- ZnSiN2(010) covered by YPt2(110): r2SCAN+rVV10 minimum atom–atom distance between film and substrate 2.16 angstrom, interface dipole potential step ΔV -0.73 eV
- Si(110) covered by Ir2Si(001), fit 2: r2SCAN+rVV10 minimum atom–atom distance between film and substrate 2.31 angstrom, interface dipole potential step ΔV -0.00412 eV
- YF3(111) covered by Pd2B(010): r2SCAN+rVV10 minimum atom–atom distance between film and substrate 2.28 angstrom, interface dipole potential step ΔV 0.31 eV
- CaHBr(001) covered by SiTe2(01-11): r2SCAN+rVV10 minimum atom–atom distance between film and substrate 3.62 angstrom, interface dipole potential step ΔV -0.10 eV
- K2SiF6(111) covered by As(0001): r2SCAN+rVV10 minimum atom–atom distance between film and substrate 3.37 angstrom, interface dipole potential step ΔV 0.376 eV
- P4/nmm ZrSiS(001) on R-3m SrCeN2(10-14): r2SCAN+rVV10 minimum atom–atom distance between film and substrate 2.92 angstrom, interface dipole potential step ΔV 1.70 eV
- cubic ZnS(100) covered by LaS(100), fit 2: r2SCAN+rVV10 minimum atom–atom distance between film and substrate 2.30 angstrom, interface dipole potential step ΔV -1.64 eV
- CaH2(100) covered by NbGe2(10-10): r2SCAN+rVV10 minimum atom–atom distance between film and substrate 1.91 angstrom, interface dipole potential step ΔV 0.60 eV
- Te(10-10) covered by CoSi(110): r2SCAN+rVV10 minimum atom–atom distance between film and substrate 2.49 angstrom, interface dipole potential step ΔV 0.231 eV
- ZnSe(110) covered by ScPd3(110): r2SCAN+rVV10 minimum atom–atom distance between film and substrate 2.60 angstrom, interface dipole potential step ΔV -0.896 eV
- Fm-3m DyH2(111) on P-3m1 Ge2Sb2Te5(0001): r2SCAN+rVV10 minimum atom–atom distance between film and substrate 3.05 angstrom, interface dipole potential step ΔV -1.25 eV
- AlF3(01-12) covered by W5Si3(100): r2SCAN+rVV10 minimum atom–atom distance between film and substrate 2.02 angstrom, interface dipole potential step ΔV -1.42 eV